- RuTa [#65]: MACE-MPA-0 (machine-learned potential) cell volume (8 atoms) 128.4 Å³
- SnGaMn [#107]: r2SCAN cell volume (Z = 2) 110.7 Å³, volume per atom 18.45 Å³
- PtTiTe4 [#10]: PBE+D3(BJ) cell volume 152.7 Å³, number of formula units Z 1
- niobium dioxide [#12]: r2SCAN+rVV10 cell volume (24 atoms) 276.0 Å³
- GaMg3N [#221]: SevenNet-0 (machine-learned potential) cell volume (Z = 1) 82.05 Å³
- SrGeH6 [#166]: PET-OMAD-S (machine-learned potential) cell volume (hexagonal axes, 24 atoms) 240.7 Å³
- V2Nb2TiN5 [#156]: PBEsol cell volume 95.37 Å³, number of atoms in the cell 10, volume per atom 9.537 Å³
- RuZr3Ba24O31S [#8]: r2SCAN cell volume 2544 Å³, number of formula units Z 2
- Ni9Fe2Mn [#164]: MACE-MPA-0 (machine-learned potential) cell volume (Z = 1) 134.9 Å³
- PtNi7 [P-6m2]: r2SCAN cell volume 90.15 Å³, number of atoms in the cell 8
- GaIn4As5 [#82]: PET-MAD-S 1.6 (machine-learned potential) cell volume 544.1 Å³, number of formula units Z 2
- L12 Pt3Pb [Pm-3m]: LDA cell volume (4 atoms) 66.32 Å³, volume per atom 16.58 Å³
- Cd5SSe4 [#71]: r2SCAN cell volume 451.0 Å³, number of formula units Z 2
- Co8Ta5Ti3Li3Si8 [#160]: r2SCAN cell volume (hexagonal axes) 1073 Å³, number of formula units Z 3
- CoCu2 [P-3m1]: PBEsol cell volume (Z = 1) 32.96 Å³
- BiSn3Cu4Ba2 [#115]: PBEsol cell volume 232.4 Å³, number of formula units Z 1